First-principles data

r²SCAN predicts that FePt2Ag (space group P4/mmm) has an E_hull of 11 meV atom⁻¹, an E_coh per atom of 4.95 eV/atom, a density of states at the Fermi level of 0.37 per eV per atom, a Sommerfeld parameter γ from the bare DOS at EF of 3.52 mJ/(mol K²), a calculated density of 15.22 g/cc and a ΔEf with SOC of -0.203 eV/atom.
r²SCAN gives YCo2NiGa4 (space group R-3m, no. 166) an E_hull of 84 meV atom⁻¹, an E_coh per atom of 4.07 eV/atom, a density of states at the Fermi level of 0.36 per eV per atom, a Sommerfeld parameter γ from the bare DOS at EF of 6.80 mJ/(mol K²) and a calculated density of 7.48 g/cc.